According to DFT (r2SCAN), cubic Co4CuSe8 (F-43m, no. 216) (+2.4% [001] uniaxial strain, lateral dimensions fixed) has a mean NN distance of 2.355 Å, a shortest bond length from Cu to its first coordination sphere of 2.359 Å and a distance from Cu to its farthest first-shell neighbor of 2.359 Å.
When MnCo2Si (Fm-3m) is measured, the saturation moment per atom is 1.27 μB. At the M06-SX level, Heusler MnCo2Si (Fm-3m, no. 225) shows a magnetic moment of 1.30 μB/atom.
At the DFT (r2SCAN) level, a film of Li on Ge (110) shows an interfacial energy of -1.75 J/m².
According to AMSET without the carriers' screening of phonons (r2SCAN's bands fitted to HSE06's, with spin-orbit coupling), orthorhombic Na3HTe (Pnma, no. 62) has a Fröhlich scattering fraction for holes in the impurity-free crystal at 900 K of 97 %, a thermoelectric power factor (PF) anisotropy ratio, best/worst axis, with hole doping optimized for the best axis (AMSET, T = 900 K) of 5.5, a (S²σ)_max for hole doping along the highest-PF axis (AMSET, T = 900 K) of 2.4 μW/(cm K²), a hole conductivity σp from AMSET (10¹⁹ holes/cm³, 900 K) of 0.00 S/cm and an AMSET-calculated mobility at 900 K for a hole concentration of 10¹⁹ cm⁻³ of 0.0 cm2/V·s.
According to HSE06+SOC, trigonal P (P-3m1, no. 164) has an intrinsic Saa(600 K) of -747 μV/K, an intrinsic Saa(900 K) of -548 μV/K, a Sc (undoped, 600 K) of 479 μV/K and a Sc (undoped, 900 K) of 350 μV/K.
According to DFT (r2SCAN), wurtzite CdSe (10-10) (P6_3mc, no. 186) (3.7 Å thick film) has a surface energy γ of 0.29 J/m².
At the DFT (r2SCAN) level, tetragonal UNi2Ru (P4/mmm, no. 123) shows a DOS at the Fermi level of 0.42 per eV per atom.
According to DFT (r2SCAN), half-Heusler ScPtSb (110) (F-43m, no. 216) (ScPtSb termination above ScPtSb, from the bulk band edges) has a CBM depth below vacuum of 3.31 eV.